Y3CuGeSe7 in P63 by DFT (r2SCAN) -> closest Cu–Se contact distance 2.34 angstrom, closest Ge–Se contact distance 2.34 angstrom, closest Y–Se contact distance 2.85 angstrom
Zr<sub>2</sub>Ir<sub>3</sub>Sn<sub>2</sub> in R3m by DFT (r2SCAN) -> closest Zr–Ir contact distance 2.72 angstrom, closest Ir–Sn contact distance 2.75 angstrom
Cu13Ge3MoS16 in P-43n by DFT (r2SCAN) -> closest Ge–S contact distance 2.25 angstrom, closest Cu–S contact distance 2.26 angstrom, closest Mo–S contact distance 2.27 angstrom
La4Fe in Fdd2 by DFT (r2SCAN) -> closest La–Fe contact distance 2.30 angstrom
K3B3O4(OH)4·2H2O in Cmc21 by DFT (r2SCAN) -> closest H–O contact distance 0.98 angstrom, closest B–O contact distance 1.36 angstrom, closest K–O contact distance 2.60 angstrom
Mn<sub>2</sub>VCl<sub>6</sub> in C2/m by r2SCAN+U+rVV10 -> closest V–Cl contact distance 2.50 angstrom, closest Mn–Cl contact distance 2.53 angstrom
C16H14AuI3N2S4 in P21/m by r2SCAN+rVV10 -> distance between nearest iodine atoms 2.91 angstrom
Sr<sub>2</sub>Mg<sub>3</sub>Ag in R-3m by DFT (r2SCAN) -> distance between nearest magnesium atoms 3.13 angstrom, closest Mg–Ag contact distance 3.14 angstrom, closest Sr–Mg contact distance 3.67 angstrom
TlSr<sub>2</sub>YCu<sub>2</sub>O<sub>7</sub> in Pmm2 by DFT (r2SCAN) -> closest Cu–O contact distance 1.91 angstrom, closest Tl–O contact distance 2.10 angstrom, closest Y–O contact distance 2.39 angstrom, closest Sr–O contact distance 2.51 angstrom
Y<sub>3</sub>HfFe<sub>8</sub> in R3m by DFT (r2SCAN) -> distance between nearest iron atoms 2.53 angstrom, closest Hf–Fe contact distance 2.95 angstrom, closest Y–Fe contact distance 2.96 angstrom
Pd<sub>4</sub>AuIn in C2/m by DFT (r2SCAN) -> closest Pd–In contact distance 2.80 angstrom, closest Pd–Au contact distance 2.81 angstrom, distance between nearest palladium atoms 2.81 angstrom
RbTl2CeI8 in P-1 by r2SCAN+rVV10 -> closest Ce–I contact distance 3.02 angstrom, distance between nearest iodine atoms 3.17 angstrom, closest Tl–I contact distance 3.49 angstrom, closest Rb–I contact distance 3.83 angstrom
Fr<sub>2</sub>LiLaI<sub>6</sub> in Fm-3m by r2SCAN+rVV10 -> closest Li–I contact distance 2.93 angstrom, closest La–I contact distance 3.13 angstrom, closest Fr–I contact distance 4.29 angstrom
Y<sub>4</sub>SiS<sub>3</sub> in Pm-3m by DFT (r2SCAN) -> closest Y–S contact distance 2.81 angstrom, closest Y–Si contact distance 2.81 angstrom
Zr<sub>6</sub>GaSn<sub>2</sub> in P-62m by DFT (r2SCAN) -> closest Zr–Ga contact distance 2.72 angstrom, closest Zr–Sn contact distance 2.97 angstrom
EuRhIn in Pnma by DFT (r2SCAN) -> closest Rh–In contact distance 2.77 angstrom, closest Eu–Rh contact distance 3.09 angstrom